First-principles data

| Formula | Space group | System | Theory | Remark | Result |
|---|---|---|---|---|---|
| rhombohedral perovskite LaAlO3 | - | complex formed by lanthanum-site calcium and oxygen-site nitrogen (CaLa–NO) | hybrid DFT (HSE06) | - | magnetic moment (q = +4) 0 μ_B; magnetic moment (q = +3) 1 μ_B; magnetic moment (q = +2) 0 μ_B; magnetic moment (q = -1) 1 μ_B; magnetic moment (q = -2) 0 μ_B |
| ordered Hf0.5Zr0.5O2 | No. 7 | complex formed by hafnium-site lanthanum and hafnium-site magnesium (LaHf–MgHf), an ordered alloy | hybrid DFT (HSE06) | the host may rearrange around La_Hf–Mg_Hf(+1) | magnetic moment (q = +1) 2 μ_B |
| baddeleyite-type HfO2 | - | complex formed by oxygen-site carbon and hafnium-site strontium (CO–SrHf) | hybrid DFT (HSE06) | C_O–Sr_Hf(+4) may not be converged | magnetic moment (q = +4) 0 μ_B |
| hexagonal La2O3 | No. 164 | complex formed by a vacancy on the lanthanum sublattice and a vacancy on the oxygen sublattice (VLa–VO) | hybrid DFT (HSE06) | v_La–v_O(-5) may not be converged | magnetic moment (q = -5) 0 μ_B |
| monoclinic Ga2O3 | - | complex formed by gallium-site aluminum and gallium-site lithium (AlGa–LiGa) | hybrid DFT (HSE06) | - | magnetic moment (q = 0) 2 μ_B; magnetic moment (q = -1) 1 μ_B; magnetic moment (q = -2) 0 μ_B |
| 2H-WS2 | P63/mmc | interstitial H | hybrid DFT (HSE06) | - | magnetic moment (q = +1) 0 μ_B; magnetic moment (q = 0) 1 μ_B; magnetic moment (q = -1) 0 μ_B |
| cubic Sc2O3 | Ia-3 | Al on Sc's site next to a vacancy of Sc | hybrid DFT (HSE06) | the host may rearrange around Al_Sc–v_Sc(+2); another spin is within 0.1 eV | magnetic moment (q = +2) 1 μ_B |
| baddeleyite (ZrO2) | - | complex formed by zirconium-site scandium and zirconium-site titanium (ScZr–TiZr) | hybrid DFT (HSE06) | - | magnetic moment (q = 0) 1 μ_B; magnetic moment (q = -1) 0 μ_B; magnetic moment (q = -2) 1 μ_B |
| bixbyite Y2O3 | - | complex formed by oxygen-site nitrogen and yttrium-site silicon (NO–SiY) | hybrid DFT (HSE06) | - | magnetic moment (q = +4) 0 μ_B; magnetic moment (q = +3) 1 μ_B; magnetic moment (q = +2) 0 μ_B; magnetic moment (q = +1) 1 μ_B; magnetic moment (q = 0) 0 μ_B; magnetic moment (q = -2) 0 μ_B |
| zinc blende GaAs | No. 216 | complex formed by arsenic-site carbon and gallium-site silicon (CAs–SiGa) | hybrid DFT (HSE06) | - | magnetic moment (q = 0) 0 μ_B |
| α-Al2O3 | - | complex formed by aluminum-site zinc and a copper interstitial defect (Zn_Al–Cu_i) | hybrid DFT (HSE06) | Zn_Al–Cu_i can rearrange into a lower defect | magnetic moment (q = +1) 1 μ_B; magnetic moment (q = 0) 0 μ_B |
| hexagonal GaN | - | complex formed by a fluorine interstitial defect and a fluorine interstitial defect (F_i–F_i) | hybrid DFT (HSE06) | - | magnetic moment (q = -1) 1 μ_B; magnetic moment (q = -2) 0 μ_B |